First-principles data

According to GGA-PBEsol, Ca4Ag3AuP4 (Imm2) has a N(E) within ~0.4 eV of E_F of 0.191 states/eV per atom, a frequency of the highest optical mode at Γ in the computed cell of 319.9 1/cm and an alloy formation enthalpy from the P63/mmc parent compounds CaAuP and CaAgP of 2.386 meV per atom.
At the rVV10 level, C₂₀H₂₀AsF₆O₄S₁₂ (P1̄, no. 2) (at 2 GPa) shows a N(E) within ~0.4 eV of E_F of 0.067 states/eV per atom.
At the GGA-PBEsol level, Zr₈HfTiGa₂ (I4/mmm, no. 139) shows a N(E) within ~0.4 eV of E_F of 1.165 states/eV per atom, a frequency of the highest optical mode at Γ in the computed cell of 221.1 1/cm and an alloy formation enthalpy from the P4/mmm parent compounds Zr₄TiGa and Zr₄HfGa of 1.601 meV per atom.
At the LDA level, TiNbMoRu₄Ag (P4mm, no. 99) (superlattice period 2 + 2) shows a N(E) within ~0.4 eV of E_F of 0.600 states/eV per atom.
At the GGA-PBEsol level, NbMoSi (Pnma, no. 62) shows a N(E) within ~0.4 eV of E_F of 0.681 states/eV per atom.
According to GGA-PBEsol, SrAuBi (F-43m) has a N(E) within ~0.4 eV of E_F of 0.153 states/eV per atom.
According to r2SCAN+D3(BJ), WTiSSe3 (C2/m) has a N(E) within ~0.4 eV of E_F of 0.500 states/eV per atom.
According to r²SCAN, a neutral tantalum antisite on the cobalt site (TaCo) in TaRuCoZn (F4̄3m, no. 216) (calculated in a cell of 32 atoms) has a N(E) within ~0.4 eV of E_F of 0.388 states/eV per atom.
According to GGA-PBEsol, a chlorine atom occupying a sulfur lattice site (ClS) (site 4 of 4) in In₃GaS₄Te₂ (Cm, no. 8) (1/12 substitution) has a N(E) within ~0.4 eV of E_F of 0.143 states/eV per atom.
At the GGA-PBEsol level, La₂BiTe (Cmme, no. 67) (ε_biax = +1.5% in the (001) plane, all other strains zero) shows a N(E) within ~0.4 eV of E_F of 0.550 states/eV per atom, a strain energy per atom of 6.104 meV per atom and a half-trace of the in-plane stress tensor (compression negative) of 1.841 GPa.
At the rSCAN level, a neutral Si-on-Fe antisite in MnFeSi2 (P4/mmm) (32-atom cell) (remark: doubtful: a missing or small moment may come from starting with too little spin, or none) shows a N(E) within ~0.4 eV of E_F of 0.584 states/eV per atom.
According to HISS, a silicon atom occupying an arsenic lattice site (SiAs) (site 2 of 3) in Ca₂Pt₃CuAs₄ (C222, no. 21) (1/12 substitution) has a N(E) within ~0.4 eV of E_F of 0.270 states/eV per atom.